tetragonal In₂Ti₃Zr₃C₂ [P4mm] was studied in DFT-PBE, where its unit cell volume equals 173.5 Å³ and its number of formula units Z equals 1.
Within DFT-r2SCAN, monoclinic Mn₁₅KS₁₅Cl [Cm] is found to have a unit cell volume (Z = 2) of 1419 Å³ and a volume per atom of 22.17 Å³.
Within DFT-r2SCAN, Sn2GeSi [C2/c] is found to have a unit cell volume (160 atoms) of 4573 Å³ and a volume per atom of 28.58 Å³.
θ-Ga₂Cu was studied in PET-MAD-S 1.6 (machine-learned potential), where its unit cell volume equals 45.53 Å³, its number of formula units Z equals 1 and its volume per atom equals 15.18 Å³.
Within DFT (LDA), RbKCd2Cl4Br2 [I4/mmm] is found to have a volume of the conventional unit cell of 565.5 Å³ and a number of atoms in the cell of 20.
Within PET-OMAD-S (machine-learned potential), orthorhombic Pb₂Mg₂SeTe₃ [Fmm2] is found to have a volume of the conventional unit cell of 1199 Å³ and a number of atoms in the cell of 32.
Within PET-MAD-S 1.6 (machine-learned potential), CdSn4Te5 [I4/mmm] is found to have a unit cell volume (Z = 2) of 632.8 Å³.
monoclinic ordered Cd₀.₂₅Zn₀.₇₅O [Pm] was studied in MACE-MPA-0 (machine-learned potential), where its cell volume V (8 atoms) equals 107.6 Å³.
Within PET-OMat-S (machine-learned potential), Li2CrO3 [Cc] is found to have a volume of the unit cell of 204.4 Å³, a number of formula units Z of 4 and a volume per atom of 8.517 Å³.
tetragonal InPtGe [P4/nmm] was studied in DFT-r2SCAN, where its volume of the unit cell equals 119.6 Å³, its number of formula units Z equals 2 and its volume per atom equals 19.94 Å³.
Within DFT-r2SCAN, monoclinic ZrLi₁₁As₅ [Cm] is found to have a unit-cell volume (Z = 2) of 591.6 Å³ and a volume per atom of 17.40 Å³.
cubic PbAlPt [F4̄3m] was studied in DFT-PBEsol, where its conventional cell volume equals 251.5 Å³, its number of atoms in the cell equals 12 and its volume per atom equals 20.96 Å³.
monoclinic WNb₂Si₃Ge₃ [C2] was studied in mBEEF, where its conventional cell volume (Z = 2) equals 262.9 Å³.
cubic Ni₁₂FeGe₃ [Im3̄m] was studied in DFT-r2SCAN, where its cell volume equals 351.7 Å³ and its number of formula units Z equals 2.
Within PET-OMat-S (machine-learned potential), tetragonal ZnCaSSe [P4̄m2] is found to have a unit cell volume of 218.3 Å³ and a number of formula units Z of 2.
Ag2PbO2 [C2/c] was studied in r2SCAN+rVV10, where its volume of the unit cell equals 341.2 Å³ and its number of atoms in the cell equals 20.